crystal, symmetry, case, method, remark, result
hexagonal GeO6PbTe, "P-6c2, No. 188", on the lattice of BaGeTeO6, MN12-SX, -, calculated minimum vertical band gap 4.407 eV
tetragonal Cr2La2O7Sr, "I4/mmm, No. 139", -, r2SCAN+U, -, E_above_hull 18 meV per atom; volumetric mass density 6.32 g/cc
cubic Al7Sr8(111), "P213, No. 198", terminated by 3 Al over 3 Sr, DFT (r2SCAN), -, work function φ 3.30 eV
O3PdSe, -, ultrathin sheet, AM05, -, calculated largest energy gap near the Fermi level 0.327 eV; calculated E_LUMO − E_HOMO 0.327 eV
glassy Te0.47Ge0.38Sb0.15, -, -, DFT (r2SCAN), a learned potential made the glass, static relative permittivity εr 35.397
cubic IrNbSn, "F-43m, No. 216", -, hybrid DFT (HSE06), doubtful, directional harmonic mean hole mass ⟨1/mh*⟩⁻¹ 0.665 m0
melt-quenched amorphous Cu0.5Zr0.32Si0.18, -, -, DFT (r2SCAN), a learned potential made the glass, gravimetric density 7.052 g/cc; formation energy -0.288 eV per atom
monoclinic GePtS4, "C2/m, No. 12", at 600 K, r2SCAN+rVV10, -, lattice thermal conductivity κL 11 W/m-K; lattice thermal conductivity without isotope scattering 11 W/m-K; κph with boundary scattering for 100 nm grains 6.8 W/m-K; lattice component of thermal diffusivity 5.3 mm²/s; CV/V 2.05 MJ/(m³ K); heat-capacity-weighted anharmonic linewidth-to-frequency ratio in percent 1.6